* HfRuCoAl (F-43m): OFR2 unit-cell volume (16 atoms) 225.0 Å³
* NbPdGe (P-6m2): SCAN+rVV10 unit-cell volume 46.48 Å³, number of atoms in the cell 3
* TaS2 (Pmma): r²SCAN+rVV10 unit-cell volume 488.4 Å³, number of atoms in the cell 24
* KFePb2O6 (R3): optPBE-vdW (remark: not the ground state) unit-cell volume (hexagonal axes, Z = 3) 450.6 Å³, volume per atom 15.02 Å³
* Zr4AuGe (I422): LDA unit-cell volume (Z = 2) 234.7 Å³
* In6Se7 (P21/m): GGA-PBE unit-cell volume 707.5 Å³, number of atoms in the cell 26, volume per atom 27.21 Å³
* Ti2FePtN (Cmmm): GGA-PBEsol (remark: doubtful: it relaxed to a cell whose proportions differ from the given one's by over 8%) unit-cell volume (Z = 2) 122.2 Å³
* Ti3FeRu5Si3 (Imm2): rev-vdW-DF2 unit-cell volume (24 atoms) 312.8 Å³, volume per atom 13.04 Å³
* ThTe2I2 (C2/m): r²SCAN+rVV10 unit-cell volume 801.8 Å³, number of atoms in the cell 20
* ThCr2Si2-type BaPd2As2 (I4/mmm): GGA-PBEsol unit-cell volume 205.7 Å³, number of formula units Z 2
* tetragonal barium titanium oxide: r²SCAN unit-cell volume (Z = 1) 64.90 Å³
* LiCaCu2P2 (P-3m1): r²SCAN unit-cell volume (Z = 1) 91.92 Å³, volume per atom 15.32 Å³
* IrSbSe4 (P21/m): r²SCAN+rVV10 unit-cell volume (12 atoms) 310.6 Å³
* MoGeSi (Fdd2): r²SCAN unit-cell volume 341.4 Å³, number of atoms in the cell 24
* cobalt monogermanide (Pnma): r²SCAN unit-cell volume 104.5 Å³, number of formula units Z 4, volume per atom 13.06 Å³
* uranium disilicide (I41/amd): GGA-PBEsol unit-cell volume 207.1 Å³, number of formula units Z 4
* ordered In0.25Al0.75As (Cc): GGA-PBEsol unit-cell volume (32 atoms) 771.8 Å³
* Mg2SiTe4 (I-42m): vdW-DF unit-cell volume (14 atoms) 513.7 Å³
* TlLaOSe (C2/m): r²SCAN+rVV10 unit-cell volume (16 atoms) 382.7 Å³, volume per atom 23.92 Å³
* FeCo3 (Cmmm): WC unit-cell volume 85.67 Å³, number of atoms in the cell 8, volume per atom 10.71 Å³
* KBaSeCl (P4/mmm): PET-OMAD-S (machine-learned potential) unit-cell volume 134.0 Å³, number of atoms in the cell 4
* HfZrSi2SeS (P4mm): GGA-PBEsol unit-cell volume 103.0 Å³, number of formula units Z 1
* Pb2La4I2Cl (P-3m1): rev-vdW-DF2 unit-cell volume 321.7 Å³, number of atoms in the cell 9
* D022 tantalum trialuminide: GGA-PBE unit-cell volume (8 atoms) 127.4 Å³